At the r2SCAN+U level, NiO₈P₂Sn (space group P2₁/m) shows a C_V at 50 K of 24 J/(mol K), a C_V at 100 K of 74 J/(mol K), a C_V at 200 K of 149 J/(mol K), a C_V at 298 K of 194 J/(mol K), a C_V at 600 K of 259 J/(mol K) and a C_V at 1000 K of 282 J/(mol K).
According to r2SCAN meta-GGA, Pd₃Te₂ (space group Cmcm) has a C_V at 50 K of 65.5 J/(mol K), a C_V at 100 K of 103.0 J/(mol K), a C_V at 200 K of 118.5 J/(mol K), a C_V at 298 K of 122.0 J/(mol K), a C_V at 600 K of 124.0 J/(mol K) and a C_V at 1000 K of 124.5 J/(mol K).